Q: What does PBEsol+DMFT give for Mn3Ge (P63/mmc) (at 12 GPa)?
A: The electronic specific heat coefficient C<sub>el</sub>/T is 57.48 mJ/(mol K²).
Experiment gives Mn3Ge (phase not stated) at ambient pressure a Sommerfeld coefficient of 22.48 mJ/(mol K²) (single crystal, fit over 2-15 K, low-temperature specific heat).

Q: What does r2SCAN+rVV10 give for MnGeSe4 (P2/m)?
A: The convex hull distance ΔE<sub>hull</sub> is 67 meV atom⁻¹, the energy of cohesion is 3.48 eV per atom, the Fermi-level density of states is 0.24 per eV per atom, the bare linear specific-heat coefficient γ<sub>b</sub> is 3.36 mJ/(mol K²) and the crystallographic density D<sub>x</sub> is 5.55 g/cm³.

Q: What does r2SCAN meta-GGA give for calcium scandium rhodium phosphide (Ca<sub>2</sub>ScRh<sub>7</sub>P<sub>3</sub>) (I-4m2)?
A: The convex hull distance ΔE<sub>hull</sub> is 0.0 meV atom⁻¹, the energy of cohesion is 5.31 eV per atom, the Fermi-level density of states is 0.52 per eV per atom, the bare linear specific-heat coefficient γ<sub>b</sub> is 15.9 mJ/(mol K²) and the crystallographic density D<sub>x</sub> is 7.43 g/cm³.

Task: estimate the r2SCAN meta-GGA result for intermetallic Ni<sub>2</sub>Rh<sub>4</sub>Zn (C2/m).
Answer: convex hull distance ΔE<sub>hull</sub> 56 meV atom⁻¹, energy of cohesion 4.72 eV per atom, Fermi-level density of states 0.97 per eV per atom, bare linear specific-heat coefficient γ<sub>b</sub> 16.03 mJ/(mol K²) and crystallographic density D<sub>x</sub> 10.93 g/cm³

Task: estimate the PBEsol+DMFT result for LaCo5Al2 (I4/mmm).
Answer: electronic specific heat coefficient C<sub>el</sub>/T 70.536 mJ/(mol K²)

Q: What does r2SCAN meta-GGA give for manganese titanium sulfide (MnTi<sub>3</sub>S<sub>6</sub>) (R-3)?
A: The convex hull distance ΔE<sub>hull</sub> is 0.0 meV atom⁻¹, the energy of cohesion is 5.01 eV per atom, the Fermi-level density of states is 0.44 per eV per atom, the bare linear specific-heat coefficient γ<sub>b</sub> is 10.5 mJ/(mol K²) and the crystallographic density D<sub>x</sub> is 3.54 g/cm³.
Experimentally, Mn0.3333TiS2 (alloy) has a Sommerfeld coefficient of 90 mJ/(mol K²).

Task: estimate the r2SCAN+rVV10 result for amorphous Si<sub>0.66</sub>La<sub>0.34</sub>O<sub>x</sub>N<sub>y</sub> (N/(N+O) = 0.15) (remark: a learned potential made the glass).
Answer: vibrational entropy S<sub>vib</sub> at room temperature 2.07 k_B per atom and vibrational zero-point energy 88.8 meV atom⁻¹

Task: estimate the r2SCAN meta-GGA result for YMg6Ag4 (P-6m2).
Answer: convex hull distance ΔE<sub>hull</sub> 49 meV atom⁻¹, energy of cohesion 2.51 eV per atom, Fermi-level density of states 0.49 per eV per atom, bare linear specific-heat coefficient γ<sub>b</sub> 12.6 mJ/(mol K²) and crystallographic density D<sub>x</sub> 4.82 g/cm³

Task: estimate the r2SCAN meta-GGA result for As2 O1 Zr6 (C2/m).
Answer: convex hull distance ΔE<sub>hull</sub> 38 meV atom⁻¹, energy of cohesion 6.07 eV per atom, Fermi-level density of states 0.54 per eV per atom, bare linear specific-heat coefficient γ<sub>b</sub> 11.43 mJ/(mol K²) and crystallographic density D<sub>x</sub> 7.11 g/cm³

Q: What does PBEsol+DMFT give for intermetallic TiTaNb (I4mm)?
A: The electronic specific heat coefficient C<sub>el</sub>/T is 16.155 mJ/(mol K²).

Task: estimate the r2SCAN meta-GGA result for CaCu5-type YCu5 (P6/mmm).
Answer: isochoric heat capacity C<sub>V</sub> at T = 50 K 45.0 J/(mol K), isochoric heat capacity C<sub>V</sub> at T = 100 K 99.6 J/(mol K), isochoric heat capacity C<sub>V</sub> at T = 200 K 133.8 J/(mol K), isochoric heat capacity C<sub>V</sub> at T = 298 K 142.2 J/(mol K), isochoric heat capacity C<sub>V</sub> at T = 600 K 147.6 J/(mol K) and isochoric heat capacity C<sub>V</sub> at T = 1000 K 148.8 J/(mol K)

Task: estimate the r2SCAN meta-GGA result for yttrium nickel rhodium silicide (Y<sub>2</sub>Ni<sub>3</sub>RhSi<sub>4</sub>) (P-4m2).
Answer: convex hull distance ΔE<sub>hull</sub> 9 meV atom⁻¹, energy of cohesion 5.58 eV per atom, Fermi-level density of states 0.45 per eV per atom, bare linear specific-heat coefficient γ<sub>b</sub> 10.6 mJ/(mol K²) and crystallographic density D<sub>x</sub> 6.31 g/cm³

Task: estimate the r2SCAN meta-GGA result for intermetallic SrAu (P2<sub>1</sub>/m).
Answer: convex hull distance ΔE<sub>hull</sub> 0.0 meV atom⁻¹, energy of cohesion 3.43 eV per atom, Fermi-level density of states 0.49 per eV per atom, bare linear specific-heat coefficient γ<sub>b</sub> 2.32 mJ/(mol K²), crystallographic density D<sub>x</sub> 8.03 g/cm³ and energy of formation including the spin-orbit interaction -0.818 eV per atom

Task: estimate the r2SCAN meta-GGA result for intermetallic WIr (P4/mmm).
Answer: 298.15 K entropy 71.58 J/(mol K)

Q: What does r2SCAN meta-GGA give for Au<sub>2</sub>Al with 2 of 16 Au atoms replaced by Pd?
A: The volume change on formation from the elements is -3.65 %, the heat of formation is -0.395 eV/atom and the energy relative to the lowest-energy decomposition products is 0.0051 eV/atom.

Q: What does r2SCAN meta-GGA give for amorphous B<sub>12</sub>Co<sub>77</sub>P<sub>11</sub> (remark: a learned potential made the glass)?
A: The vibrational entropy S<sub>vib</sub> at room temperature is 3.12 k_B per atom and the vibrational zero-point energy is 46.3 meV atom⁻¹.